V$_{2}$WSi$_{6}$ in C222, no. 21 / DFT (PBEsol) / volume of the conventional unit cell 229.8 Å³ / number of atoms in the cell 18
BiAs$_{2}$Te$_{3}$I$_{3}$ in P31m, no. 157 / r²SCAN+rVV10 / volume of the conventional unit cell 311.1 Å³ / number of atoms in the cell 9 / volume per atom 34.57 Å³
V$_{3}$ZnN$_{2}$ in P6$_{3}$/mmc, no. 194 / PET-MAD-S 1.6 (machine-learned potential) / volume of the conventional unit cell 127.0 Å³ / number of formula units Z 2
Ga$_{4}$Se$_{3}$S in P3m1, no. 156 / PBE+D3(BJ) / volume of the conventional unit cell 190.8 Å³ / number of formula units Z 1 / volume per atom 23.85 Å³
B2NP in P-4m2 / LAK / volume of the conventional unit cell (Z = 1) 35.41 Å³
YAu2P2 in I4/mmm / DFT (PBE) / volume of the conventional unit cell 189.1 Å³ / number of atoms in the cell 10
AgRh$_{2}$Si in P4/mmm, no. 123 / DFT (PBEsol) / volume of the conventional unit cell (4 atoms) 55.25 Å³
NbCo$_{3}$B$_{2}$ in P6/mmm, no. 191 / DFT (PBE) / volume of the conventional unit cell (Z = 1) 59.52 Å³ / volume per atom 9.920 Å³